Task: estimate the DFT-r2SCAN result for Ba2O28P6Zn (space group C2/c).
Answer: saturation magnetisation μ_0M_s 0.18 T

Task: estimate the PET-MAD-S 1.6 (machine-learned potential) result for Pd6SbZr (space group P4/mmm).
Answer: mean atomic volume 16.3 Å³ per atom

Q: What does DFT-r2SCAN give for a Hf substitutional on vanadium (next to 8 V) in RhV8 (space group I4/mmm) (1 in 24)?
A: The ΔE_sub is 0.98 eV.

Task: estimate the DFT-HSE06 result for F4FrK3 (space group Cmmm).
Answer: lowest optical-branch frequency at the BZ center (negative for an imaginary mode) 53.46 cm-1

Q: What does DFT-r2SCAN give for BMg2N3Zn (space group P63/mmc)?
A: The lattice thermal conductivity along the most conductive direction at 300 K (BTE, r2SCAN) is 38.31 W m⁻¹ K⁻¹.

Q: What does DFT-r2SCAN give for Ba2F2S2Zn (space group P-4m2) (at 300 K)?
A: The median mean free path Λ of thermal energy carriers is 22 nm, the median group velocity of heat-carrying phonons is 2.1 km s⁻¹ and the median lifetime of the phonons responsible for heat conduction is 10 ps.

Q: What does HSE06+SOC give for holes in BiSbTe3 (space group R3m)?
A: The highest power factor normalised by the relaxation time at 300 K is 15 ×10¹⁰ W/(m K² s), the highest power factor normalised by the relaxation time at 600 K is 35 ×10¹⁰ W/(m K² s) and the highest power factor normalised by the relaxation time at 900 K is 54 ×10¹⁰ W/(m K² s).

Q: What does r2SCAN+rVV10 give for Cu2KRb3Sb2 (space group Pm)?
A: The formation energy relative to the convex hull is 43 meV per atom, the crystal binding energy relative to isolated atoms is 2.54 eV atom⁻¹, the crystal density is 4.03 g/cm3 and the DFT+SOC formation energy is -0.376 eV atom⁻¹.

Task: estimate the r2SCAN+rVV10 result for CsCuPuS3 (space group Cmcm).
Answer: formation energy relative to the convex hull 0.0 meV per atom, crystal binding energy relative to isolated atoms 4.50 eV atom⁻¹, crystal density 5.75 g/cm3 and DFT+SOC formation energy -1.536 eV atom⁻¹

Q: What does r2SCAN+rVV10 give for KNdTe4 (space group P4/nbm)?
A: The average Bader volume per K atom is 22.2 Å³, the average Bader volume per Nd atom is 20.9 Å³ and the average Bader volume per Te atom is 41.2 Å³.

Q: What does DFT-r2SCAN give for Ag4Al4Ba (space group P42/nmc)?
A: The Ba 5d partial density of states at the Fermi level per eV per Ba atom is 0.72, the Ag 4d partial density of states at the Fermi level per eV per Ag atom is 0.061 and the Al 3p partial density of states at the Fermi level per eV per Al atom is 0.46.

Task: estimate the DFT-r2SCAN result for an Au7Pd(114) slab (space group I4/mmm) (slab: large).
Answer: E_ads(H) from r2SCAN -0.17 eV, E_ads(O) from r2SCAN 2.23 eV and r2SCAN adsorption energy of H relative to that of O -2.40 eV